monoclinic InPO4·2H2O by r2SCAN meta-GGA → computed direct gap E_g^dir 4.82 eV
Si2HI in P21 by HSE06 hybrid DFT → computed direct gap E_g^dir 1.84 eV, computed fundamental gap including spin–orbit effects 1.79 eV, computed E_g^dir (with SOC) 1.79 eV
FrMnInF6 in Imma by HSE06 hybrid DFT → computed direct gap E_g^dir 3.46 eV, computed fundamental gap including spin–orbit effects 3.41 eV
AgRhNpO6 in P-31c, no. 163 by HSE06 hybrid DFT → computed direct gap E_g^dir 0.11 eV
Be2BrCl3 in Cm by HSE06 hybrid DFT → computed direct gap E_g^dir 7.46 eV, computed fundamental gap including spin–orbit effects 7.32 eV
Ba4CePd3O12 in C2/m by HSE06 hybrid DFT → computed direct gap E_g^dir 3.49 eV, computed fundamental gap including spin–orbit effects 3.39 eV
K4Eu2UGe4O16 in P-1, no. 2 by r2SCAN meta-GGA → computed direct gap E_g^dir 0.69 eV, computed fundamental gap including spin–orbit effects 0.65 eV
C10H8N2Se in P-1, no. 2 by HSE06 hybrid DFT → computed direct gap E_g^dir 4.00 eV, computed fundamental gap including spin–orbit effects 3.79 eV
C13H8BrN3O in P-1, no. 2 by HSE06 hybrid DFT → computed direct gap E_g^dir 3.38 eV, computed fundamental gap including spin–orbit effects 3.38 eV
TlPuCl5 in C2/c, no. 15 by HSE06 hybrid DFT → computed direct gap E_g^dir 2.23 eV
NiSiTeO6 in P312, no. 149 by HSE06 hybrid DFT → computed direct gap E_g^dir 5.25 eV, ρ_calc 5.70 g/cm^3, ΔE vs. competing phases 77 meV atom⁻¹
dipotassium dimolybdate (K2Mo2O7) in C2/m, no. 12 by HSE06 hybrid DFT → computed direct gap E_g^dir 5.55 eV, computed fundamental gap including spin–orbit effects 5.50 eV
C6H18Cl4MnN2 in P21/c, no. 14 by HSE06 hybrid DFT → computed direct gap E_g^dir 5.54 eV
Ag3Sc3SnSe8 in R-3m, no. 166 by HSE06 hybrid DFT → computed direct gap E_g^dir 0.60 eV, computed fundamental gap including spin–orbit effects 0.28 eV, computed E_g^dir (with SOC) 0.48 eV
C18H4CuF10N2O4 in P-1, no. 2 by HSE06 hybrid DFT → computed direct gap E_g^dir 3.36 eV
Zn3HfO5 in Pnma by r2SCAN meta-GGA → computed direct gap E_g^dir 1.58 eV